Q: What does r2SCAN meta-GGA give for Ca4Ga3Sn (space group Pmm2, no. 25)?
A: The bulk elastic modulus is 41 GPa.

Task: estimate the r2SCAN+rVV10 result for TlPb2Br5 (space group I4/mcm, no. 140).
Answer: mean net atomic charge of Tl from Bader analysis 0.73 e, mean net atomic charge of Pb from Bader analysis 1.19 e and mean net atomic charge of Br from Bader analysis -0.62 e

Task: estimate the PET-OMAD-S+D3(BJ) (machine-learned potential) result for CsRb2Au3As2 (space group R-3m).
Answer: elastic stiffness c44 8.23 GPa, ν (Hill average) 0.340, polycrystalline P-wave velocity 2.327 km s⁻¹, isotropic aggregate V_S 1.145 km s⁻¹ and θ_D from elastic constants 127.2 K

Task: estimate the r2SCAN meta-GGA result for BaMgGa4 (space group P6/mmm).
Answer: ε_2^inter(0.5 eV) 44, ε_2^inter(0.75 eV) 31, ε_2^inter(1 eV) 27, ε_2^inter(1.25 eV) 25, ε_2^inter(1.5 eV) 24 and ε_2^inter(2 eV) 20

Q: What does PET-OMat-S (machine-learned potential) give for FeAl (space group Imma, no. 74) (biaxially strained by +3% in the (001) plane, cell otherwise fixed) (remark: without LO-TO splitting)?
A: The highest Γ-point phonon frequency is 348 cm^-1.

Q: What does r2SCAN meta-GGA give for Fe6NiPt (space group Cmmm, no. 65)?
A: The 3d orbital population per Fe atom (occupied states) is 6.7, the occupied Fe 3d band center relative to the Fermi level is -2.95 eV, the 3d orbital population per Ni atom (occupied states) is 8.8, the occupied Ni 3d band center relative to the Fermi level is -2.84 eV, the 5d orbital population per Pt atom (occupied states) is 9.0 and the occupied Pt 5d band center relative to the Fermi level is -4.58 eV.

Q: What does r2SCAN meta-GGA give for CeEr3S6 (space group P21/m, no. 11) (600 K)?
A: The phononic part of the thermal conductivity is 1.8 W/(m K), the monoisotopic lattice thermal conductivity is 1.8 W/(m K), the lattice thermal conductivity at a grain size of 100 nm is 1.4 W/(m K), the thermal diffusivity of the lattice is 1.0 mm²/s, the isochoric volumetric heat capacity is 1.75 MJ/(m³ K) and the specific-heat-weighted anharmonic phonon linewidth in percent of frequency is 3.7.

Task: estimate the HSE06 hybrid DFT result for InAlS2 (space group P-1, no. 2).
Answer: computed minimum vertical band gap 1.152 eV